Computed values

When Zn3MnFe8O16 (P-4m2) is calculated with r2SCAN+U, the phonon free energy F_ph(50 K) is 65 meV/atom, the phonon free energy F_ph(100 K) is 64 meV/atom, the phonon free energy F_ph(200 K) is 56 meV/atom, the phonon free energy F_ph(298 K) is 41 meV/atom, the phonon free energy F_ph(600 K) is -42 meV/atom and the phonon free energy F_ph(1000 K) is -207 meV/atom.
We ran HSE06 on interstitial H in alpha-TiNI (Pmmn) and found that its E(1+/0) - E_VBM is 0.55 eV and its E_CBM - E(1+/0) is 0.00 eV.
When the N(O) defect in LaBa2SbO6 (R-3) is calculated with r2SCAN with HSE06 band edges, the ZPL (e⁻ capture at q = 0) is 3.56 eV.
When PuAu2Rb2Se4 (C2/m) is calculated with HSE06, the calculated VBM–CBM gap is 0.51 eV.
We ran r²SCAN on Mg6In2Ga (C2/m) and found that its avg. Bader charge (Mg) is 1.25 e, its avg. Bader charge (In) is -2.62 e and its avg. Bader charge (Ga) is -2.19 e.
When CaLaAg4Si4 (P4/mmm) is calculated with r²SCAN, the EFG V_zz (Ca) is 0.42 ×10²¹ V/m², the quadrupole asymmetry parameter for calcium is 0.00, the Ca quadrupolar coupling magnitude is 0.419 MHz, the maximum calcium nuclear quadrupole resonance (NQR) frequency is 0.090 MHz, the EFG V_zz (La) is 6.10 ×10²¹ V/m² and the quadrupole asymmetry parameter for lanthanum is 0.00.
When Sn2Co3CuS8 (Imm2) is calculated with HSE06, the calculated E_g (one spin channel) is 1.39 eV.
We ran r²SCAN on Ru6Ta5Sb (Immm) and found that its maximum ρλ over the transport axes is 30.1 ×10⁻¹⁶ Ω m².
We ran r²SCAN on In2RhBa (Cmcm) and found that its dω_max/dP is 2.2 cm-1/GPa, its Grueneisen coefficient of the highest-lying vibrational mode is 0.60, its lowest mode Grüneisen constant from 50 cm-1 upwards is 0.4 and its K_0 is 40 GPa.
When GaCoLa3S7 (P63) (at 300 K) is calculated with r²SCAN, the frequency below which phonons contribute 50% of κ_L is 34 cm⁻¹ and the frequency below which phonons contribute 90% of κ_L is 75 cm⁻¹.
We ran r2SCAN+rVV10 with HSE06 band edges on N on S's site in MgCd4S5 (I-4) (site 8g at 0.1 0.81 0.76) (remark: further charges may be stable) and found that its ZPL (e⁻ capture at q = 0) is 1.77 eV, its reorganization energy for electron capture by the q = 0 defect is 0.43 eV, its avg. phonon energy (e⁻ capture at q = 0) is 29 meV, its lower limit on the Huang–Rhys factor for electron capture by a center of charge 0 is 14.8, its classical energy barrier to non-radiative electron capture by the defect in charge state 0 is 1.07 eV and its luminescence band maximum for radiative capture of an electron by the defect with charge 0 is 1.35 eV.
When PaRbCs2Se4 (P2/m) is calculated with HSE06, the calculated VBM–CBM gap is 2.19 eV.
We ran r2SCAN+rVV10 with HSE06 band edges on the V(S) defect in ordered SrSe0.75S0.25 (R-3m) (in the growth that favours it most) (remark: further charges may be stable) and found that its formation energy (charge +2, Fermi level at VBM) is -3.35 eV, its formation energy (charge +1, Fermi level at VBM) is -2.11 eV and its formation energy (charge 0, Fermi level at VBM) is 0.40 eV.
We ran r2SCAN+rVV10 on InPd2Te3 (P-3m1) and found that its Fermi-level DOS projected onto Pd 4d orbitals (per eV per Pd atom) is 0.29, its Fermi-level DOS projected onto In 5s orbitals (per eV per In atom) is 0.12, its Fermi-level DOS projected onto In 5p orbitals (per eV per In atom) is 0.33, its Fermi-level DOS projected onto Te 5s orbitals (per eV per Te atom) is 0.046 and its Fermi-level DOS projected onto Te 5p orbitals (per eV per Te atom) is 0.36.
We ran r²SCAN on Pt4Ca2GeAs3 (P-4m2) and found that its EFG V_zz (Ca) is -0.42 ×10²¹ V/m², its quadrupole asymmetry parameter for calcium is 0.36, its Ca quadrupolar coupling magnitude is 0.413 MHz, its maximum calcium nuclear quadrupole resonance (NQR) frequency is 0.087 MHz, its EFG V_zz (Ge) is -7.69 ×10²¹ V/m² and its quadrupole asymmetry parameter for germanium is 0.00.
We ran r²SCAN on La2Sb2O7 (P1) and found that its Pugh's ratio B/G is 1.78, its v_l is 5.23 km/s, its transverse acoustic velocity is 2.97 km/s, its Debye velocity is 3.30 km/s, its θ_Debye is 397 K and its minimum lattice contribution to the thermal conductivity is 1.0 W m-1 K-1.
We ran r²SCAN on the (01-1) surface of In7Ga3 (P-1) (ending in half a plane of Ga over In) and found that its perpendicular relaxation of the outermost gallium atoms away from the slab's central plane is -1.85 Å.
We ran PBEsol on Sr3Sc4O9 (R3) and found that its CBM effective mass is 0.71 m_e.
We ran r²SCAN on ZnIr2B (P63/mmc) and found that its modulus of elasticity in shear is 96.9 GPa, its E is 258 GPa, its Poisson's ratio is 0.33, its mass density is 15.6 g/cm³, its bulk modulus B is 257 GPa and its Ranganathan–Ostoja-Starzewski anisotropy index is 2.0.
We ran r2SCAN+rVV10 on Sr (001) on a C (111) (diamond structure) substrate (remark: this method failed its lab check) and found that its work of separation W_sep is 1.34 J/m2, its work of adhesion (limited to the metal's work of cohesion) is 0.84 J/m2 and its contact angle is 0 deg.
In the lab, Mg2SiO4 (forsterite, Pnma) at ambient pressure shows a band gap of 7.8 eV. When magnesium orthosilicate (Mg2SiO4) (I-42d) (at 1.5 GPa) is calculated with HSE06, the calculated VBM–CBM gap is 6.63 eV.
When Sc2RhSn6 (Cmmm) is calculated with r²SCAN, the ε_2 at 0.5 eV excluding the intraband (Drude) term is 75, the ε_2 at 0.75 eV excluding the intraband (Drude) term is 52, the ε_2 at 1 eV excluding the intraband (Drude) term is 28, the ε_2 at 1.25 eV excluding the intraband (Drude) term is 25, the ε_2 at 1.5 eV excluding the intraband (Drude) term is 25 and the ε_2 at 2 eV excluding the intraband (Drude) term is 23.
When CaAu11Al (C2/m) is calculated with r²SCAN, the Al quadrupolar coupling magnitude is 8.72 MHz and the maximum aluminum nuclear quadrupole resonance (NQR) frequency is 2.54 MHz.
We ran r2SCAN+rVV10 on Cmcm Nb2B3(010) on Fd-3m Lu2Ti2O7(100) and found that its d_min (film–substrate) is 2.08 Å and its interface dipole potential step ΔV is -0.84 eV.